1. Sr$_5$Si$_4$ [C2/m, #12]: LDA N(E) within ~0.2 eV of E$_F$ 0.421 states/eV per atom
2. SrInGaF$_6$ [P312, #149]: r2SCAN Sr-site V$_{zz}$ 9.37 ×10²¹ V/m², EFG asymmetry parameter η at the Sr site 0.00, absolute value of the nuclear quadrupole coupling constant of strontium 69.1 MHz, highest nuclear quadrupole resonance frequency of strontium 11.5 MHz, In-site V$_{zz}$ -0.41 ×10²¹ V/m², EFG asymmetry parameter η at the In site 0.00
3. P-3m1 PtTe2(0001) on Fm-3m SrF2(111): r²SCAN+rVV10 minimum interfacial distance 3.59 Å, dipole-induced potential shift at the interface -0.0158 eV
4. Ca$_2$CuGe$_3$ [Fmmm, #69]: r2SCAN CIE L* 74, color coordinate a* -2, CIELAB b* -2, chroma (C*$_{ab}$) 3
5. aluminum nitride, Zr-for-Al substitution (ZrAl): HSE06 (+1/0) charge transition level above the VBM 4.58 eV, (+1/0) charge transition level below the CBM 1.02 eV, (0/-1) charge transition level above the VBM 5.22 eV, (0/-1) charge transition level below the CBM 0.38 eV
6. InAlSb2 [R3m]: PBEsol frequency of the lowest Γ-point optical mode (negative values denote imaginary frequencies) 28.98 cm^-1
7. Y3Rh2IrZn3 [P-62m]: r2SCAN K$_0$ 112 GPa
8. La6SiSe2S3 [C2/m]: r²SCAN+rVV10 occupation n_5d per La atom 2.1, occupation n_4f per La atom 0.2, occupied La 4f band centre relative to E$_F$ -2.35 eV, occupation n_3p per Si atom 2.9, occupied Si 3p band centre relative to E$_F$ -1.47 eV, occupation n_4p per Se atom 4.5